[r2SCAN+rVV10] C₂₈H₂₂Cl₂CuN₆O₂S₂ (P-1, no. 2): number of electrons in occupied 3p states per Cl atom = 5.6, occupied Cl 3p band centre relative to the VBM = -1.54 eV
[r2SCAN+rVV10] K₂Sn₅Cl₁₂ (potassium tin chloride) (C2/m, no. 12): number of electrons in occupied 3p states per K atom = 6.0, occupied K 3p band centre relative to the VBM = -12.75 eV, number of electrons in occupied 5s states per Sn atom = 1.9, occupied Sn 5s band centre relative to the VBM = -5.28 eV, number of electrons in occupied 5p states per Sn atom = 1.4, number of electrons in occupied 3p states per Cl atom = 5.5
[DFT (r2SCAN)] Fe₁₆SiC₄ (C2/m, no. 12): number of electrons in occupied 3d states per Fe atom = 6.7, iron 3d band centre (filled states only, Fermi level at zero) = -2.97 eV, number of electrons in occupied 3p states per Si atom = 3.3, silicon 3p band centre (filled states only, Fermi level at zero) = -5.04 eV, number of electrons in occupied 2p states per C atom = 3.6, carbon 2p band centre (filled states only, Fermi level at zero) = -5.62 eV
[DFT (r2SCAN)] Rb2IrBr2F4 (I4/mmm): number of electrons in occupied 2p states per F atom = 5.6, occupied F 2p band centre relative to the VBM = -4.62 eV
[DFT (r2SCAN)] RbK2AgF6 (P21/c): number of electrons in occupied 2p states per F atom = 5.7, occupied F 2p band centre relative to the VBM = -2.15 eV
[DFT (r2SCAN)] Zr₂FeNiIr₂Al₂ (P-4m2, no. 115): number of electrons in occupied 5d states per Ir atom = 8.0, iridium 5d band centre (filled states only, Fermi level at zero) = -3.39 eV, number of electrons in occupied 3p states per Al atom = 2.4, aluminum 3p band centre (filled states only, Fermi level at zero) = -3.64 eV
[DFT (r2SCAN)] Zr₃Rh₄Ge₂Si₂ (Immm, no. 71): number of electrons in occupied 4p states per Ge atom = 3.0, germanium 4p band centre (filled states only, Fermi level at zero) = -3.41 eV, number of electrons in occupied 3p states per Si atom = 2.8, silicon 3p band centre (filled states only, Fermi level at zero) = -4.11 eV
[DFT (r2SCAN)] YSc3Cu4 (P4/mmm): number of electrons in occupied 4d states per Y atom = 2.5, yttrium 4d band centre (filled states only, Fermi level at zero) = -2.09 eV, number of electrons in occupied 3d states per Sc atom = 1.9, scandium 3d band centre (filled states only, Fermi level at zero) = -1.83 eV, number of electrons in occupied 3d states per Cu atom = 9.7, copper 3d band centre (filled states only, Fermi level at zero) = -3.30 eV